Computed values

Formula; Space group; Method; Magnetic moment per formula unit [μB]
barium chromium ruthenium oxide (Ba2CrRuO6); No. 166; r²SCAN+U; 0.00